Computed values

Within DFT-r2SCAN, CaLaZnNbN$_{4}$ (I$\bar{4}$) is found to have a theoretical Kane parameter E$_{p}$ for the transition across the lowest direct bandgap of 0.16 eV.